r2SCAN meta-GGA predicts that FeInZrS3 (Cmcm) has a d(log moment)/d(log volume) of 0.21 and a modulus of hydrostatic compression of 36.6 GPa.
r²SCAN+rVV10 gives C₁₂H₁₄Cl₂N₂Pd (P1̄) a N-site Vzz of -4.13 ×10²¹ V/m², a N quadrupolar asymmetry parameter ηQ of 0.14, a magnitude of the N quadrupole coupling constant of 2.04 MHz, a highest pure quadrupole resonance frequency of nitrogen of 1.60 MHz, a Cl-site Vzz of 18.7 ×10²¹ V/m² and a Cl quadrupolar asymmetry parameter ηQ of 0.11.
r2SCAN meta-GGA gives YNi₂Sn₂ (P4/nmm) a bare Drude plasma energy of 4.86 eV, a minimum Drude plasma frequency over polarization directions of 4.62 eV, a lowest plasmon energy of 14.76 eV, a −ε1/ε2 at 633 nm of 0.10, a solar absorptance at zero transmittance of 44 % and a visible light transmittance of a 10 nm film of 38 %.
r2SCAN meta-GGA predicts that a (101̄0) slab of NiAs-type VP (outermost layer P, subsurface 2 V) has a site-projected magnetic moment of the outermost V atoms of 1.36 μB.
r2SCAN meta-GGA gives LaMg₂MnN₄ (Pmn2₁) a distance between the nearest manganese and nitrogen atoms of 1.77 Å, a distance between the nearest magnesium and nitrogen atoms of 2.07 Å and a distance between the nearest lanthanum and nitrogen atoms of 2.38 Å.
r2SCAN meta-GGA gives Y₃RuIn₃Sn₂ (P6̄2m) a CIELAB lightness L* of 74, a CIELAB red-green coordinate a* of 2, a yellowness (b*) of -8 and a chroma C* of 8.
GW (G0W0 from r²SCAN) predicts that NiPtF₆ (R3̄) has a computed smallest direct gap of 4.60 eV, a computed band-gap energy (incl. SOC) of 4.23 eV, a VBM splitting between the two spin channels of 0.55 eV, an energy separation between the spin-up and spin-down conduction band minima of 0.00 eV, a quasiparticle renormalization factor Z at the VBM of 0.64 and a spectral weight of the quasiparticle peak at the CBM of 0.75.
r²SCAN+rVV10 gives melt-quenched amorphous tantalum silicon lanthanum oxide (Ta₀.₇Si₀.₂₁La₀.₀₉O₂.₃₀₅) (remark: a learned potential made the glass) a density of 6.421 g/cm3, a Young's modulus E of 82.298 GPa, a ⟨CN_cation⟩ of 5.363, a mean bond distance of 1.967 Å and a formation energy per atom (E_form) of -3.079 eV atom⁻¹.
r²SCAN+rVV10 with HSE06 band edges gives a selenium vacancy (V_Se) in SbSe₂ (C2/m) (site 4i at 0.39 0 0.93, in the growth that favours it most) (remark: further charges may be stable) a midgap formation energy of 0.72 eV.
r2SCAN meta-GGA predicts that the 119Sn Mössbauer spectrum of CrCu4Sn (F-43m) has a Sn Mössbauer isomer shift with respect to CaSnO₃ or SnO₂ of 1.46 mm/s and a quadrupole splitting (QS) at the Sn site of 0.00 mm/s.
r²SCAN+U predicts that NaMgVCl₆ (P3̄1c) has a me* of 6.10 m₀.
B3LYP gives Tl₂Cu₂SnS₄ (Ibam) a computed smallest direct gap of 2.16 eV.
isotropic Eliashberg theory in r²SCAN predicts that Nb3C (Pmmn) has an isotropic Eliashberg Tc (r2SCAN, SOC-corrected where applicable) of 0.2 K.
r2SCAN meta-GGA predicts that IrWO₆ (P2₁/c) has a u_rms(O) along a at 298 K of 0.080 Å, a square root of the b-axis mean-square displacement of O at 298 K of 0.080 Å and a root-mean-square displacement of oxygen along the c axis at 298 K of 0.082 Å.
r2SCAN meta-GGA gives ScRh₅Ga₄ (P4/mmm) a product of resistivity and electron mean free path along the least favourable axis of 30.1 ×10⁻¹⁶ Ω m².
r²SCAN+rVV10 predicts that a film of SiGe (110) on Si₃Ge (112) [diamond structure (110)] (remark: not checked against measurements) has a valence band offset Ev(SiGe) − Ev(Si₃Ge) of 0.18 eV and a conduction band offset Ec(SiGe) − Ec(Si₃Ge) of 0.41 eV.